{"formula": "MoV4Ti", "sg": "F-43m, No. 216", "xc": "DFT (r2SCAN)", "absorption cross section per unit volume of a small sphere in water from 400 to 700 nm [μm²/μm³]": 10, "absorption cross section per unit volume of a small sphere in water from 700 to 1350 nm [μm²/μm³]": 2.9}
{"formula": "SnAu5", "sg": "P-1, No. 2", "xc": "DFT (r2SCAN)", "absorption cross section per unit volume of a small sphere in water from 400 to 700 nm [μm²/μm³]": 22, "absorption cross section per unit volume of a small sphere in water from 700 to 1350 nm [μm²/μm³]": 2.4}
{"formula": "Sc2SbP", "sg": "R-3m, No. 166", "xc": "DFT (r2SCAN)", "absorption cross section per unit volume of a small sphere in water from 400 to 700 nm [μm²/μm³]": 11, "absorption cross section per unit volume of a small sphere in water from 700 to 1350 nm [μm²/μm³]": 6.6}
{"formula": "CsC8", "sg": "P6_222, No. 180", "xc": "DFT (r2SCAN)", "absorption cross section per unit volume of a small sphere in water from 400 to 700 nm [μm²/μm³]": 27, "absorption cross section per unit volume of a small sphere in water from 700 to 1350 nm [μm²/μm³]": 14}
{"formula": "Ga2CuPt9", "sg": "P4/mmm, No. 123", "xc": "DFT (r2SCAN)", "absorption cross section per unit volume of a small sphere in water from 400 to 700 nm [μm²/μm³]": 12, "absorption cross section per unit volume of a small sphere in water from 700 to 1350 nm [μm²/μm³]": 4.6}
{"formula": "PdLa2Ge3", "sg": "Pmm2, No. 25", "xc": "DFT (r2SCAN)", "absorption cross section per unit volume of a small sphere in water from 400 to 700 nm [μm²/μm³]": 14, "absorption cross section per unit volume of a small sphere in water from 700 to 1350 nm [μm²/μm³]": 5.4}
{"formula": "Ag2Sb3Te3Se2", "sg": "I4/mmm, No. 139", "xc": "r²SCAN+rVV10", "absorption cross section per unit volume of a small sphere in water from 400 to 700 nm [μm²/μm³]": 15, "absorption cross section per unit volume of a small sphere in water from 700 to 1350 nm [μm²/μm³]": 2.9}
{"formula": "CuAuZn2", "sg": "I-4m2", "xc": "DFT (r2SCAN)", "absorption cross section per unit volume of a small sphere in water from 400 to 700 nm [μm²/μm³]": 16, "absorption cross section per unit volume of a small sphere in water from 700 to 1350 nm [μm²/μm³]": 2.7}
{"formula": "Ir5HfY4", "sg": "P4/mmm, No. 123", "xc": "DFT (r2SCAN)", "absorption cross section per unit volume of a small sphere in water from 400 to 700 nm [μm²/μm³]": 22, "absorption cross section per unit volume of a small sphere in water from 700 to 1350 nm [μm²/μm³]": 4.9}
{"formula": "Ga4Pd3Ni", "sg": "R3, No. 146", "xc": "DFT (r2SCAN)", "absorption cross section per unit volume of a small sphere in water from 400 to 700 nm [μm²/μm³]": 14, "absorption cross section per unit volume of a small sphere in water from 700 to 1350 nm [μm²/μm³]": 5.0}
{"formula": "NbInTe2", "sg": "P-6m2, No. 187", "xc": "r²SCAN+rVV10", "absorption cross section per unit volume of a small sphere in water from 400 to 700 nm [μm²/μm³]": 14, "absorption cross section per unit volume of a small sphere in water from 700 to 1350 nm [μm²/μm³]": 7.5}
{"formula": "NiGeSe", "sg": "P21/c", "xc": "DFT (r2SCAN)", "absorption cross section per unit volume of a small sphere in water from 400 to 700 nm [μm²/μm³]": 9.8, "absorption cross section per unit volume of a small sphere in water from 700 to 1350 nm [μm²/μm³]": 2.5}
{"formula": "Pd5Pt4Ge4", "sg": "I4/m", "xc": "DFT (r2SCAN)", "absorption cross section per unit volume of a small sphere in water from 400 to 700 nm [μm²/μm³]": 18, "absorption cross section per unit volume of a small sphere in water from 700 to 1350 nm [μm²/μm³]": 4.8}
{"formula": "CuPt2Ni", "sg": "R-3m, No. 166", "xc": "DFT (r2SCAN)", "absorption cross section per unit volume of a small sphere in water from 400 to 700 nm [μm²/μm³]": 15, "absorption cross section per unit volume of a small sphere in water from 700 to 1350 nm [μm²/μm³]": 3.1}
{"formula": "Ga2IrNi9", "sg": "P4/mmm, No. 123", "xc": "DFT (r2SCAN)", "absorption cross section per unit volume of a small sphere in water from 400 to 700 nm [μm²/μm³]": 14, "absorption cross section per unit volume of a small sphere in water from 700 to 1350 nm [μm²/μm³]": 3.0}
{"formula": "Pt2Fe3", "sg": "I4/mmm, No. 139", "xc": "DFT (r2SCAN)", "absorption cross section per unit volume of a small sphere in water from 400 to 700 nm [μm²/μm³]": 13, "absorption cross section per unit volume of a small sphere in water from 700 to 1350 nm [μm²/μm³]": 4.8}
{"formula": "NiLaGeSi", "sg": "Cmcm, No. 63", "xc": "DFT (r2SCAN)", "absorption cross section per unit volume of a small sphere in water from 400 to 700 nm [μm²/μm³]": 15, "absorption cross section per unit volume of a small sphere in water from 700 to 1350 nm [μm²/μm³]": 6.6}
{"formula": "Pt2SnBi3", "sg": "Pm", "xc": "r²SCAN+rVV10", "absorption cross section per unit volume of a small sphere in water from 400 to 700 nm [μm²/μm³]": 11, "absorption cross section per unit volume of a small sphere in water from 700 to 1350 nm [μm²/μm³]": 4.0}
{"formula": "Zr2Ni6Si", "sg": "C2/m", "xc": "DFT (r2SCAN)", "absorption cross section per unit volume of a small sphere in water from 400 to 700 nm [μm²/μm³]": 15, "absorption cross section per unit volume of a small sphere in water from 700 to 1350 nm [μm²/μm³]": 4.4}
{"formula": "Ir2FeGa", "sg": "I4/mmm", "xc": "DFT (r2SCAN)", "absorption cross section per unit volume of a small sphere in water from 400 to 700 nm [μm²/μm³]": 8.6, "absorption cross section per unit volume of a small sphere in water from 700 to 1350 nm [μm²/μm³]": 4.3}
{"formula": "Al2Zn2Ni3", "sg": "R-3m, No. 166", "xc": "DFT (r2SCAN)", "absorption cross section per unit volume of a small sphere in water from 400 to 700 nm [μm²/μm³]": 27, "absorption cross section per unit volume of a small sphere in water from 700 to 1350 nm [μm²/μm³]": 4.3}
{"formula": "Zn3GaAl3", "sg": "P63/m", "xc": "DFT (r2SCAN)", "absorption cross section per unit volume of a small sphere in water from 400 to 700 nm [μm²/μm³]": 1.7, "absorption cross section per unit volume of a small sphere in water from 700 to 1350 nm [μm²/μm³]": 0.45}
{"formula": "Ga3Co2V", "sg": "P4/mmm, No. 123", "xc": "DFT (r2SCAN)", "absorption cross section per unit volume of a small sphere in water from 400 to 700 nm [μm²/μm³]": 15, "absorption cross section per unit volume of a small sphere in water from 700 to 1350 nm [μm²/μm³]": 3.5}
{"formula": "InTiPt2", "sg": "Pmmn, No. 59", "xc": "DFT (r2SCAN)", "absorption cross section per unit volume of a small sphere in water from 400 to 700 nm [μm²/μm³]": 12, "absorption cross section per unit volume of a small sphere in water from 700 to 1350 nm [μm²/μm³]": 4.8}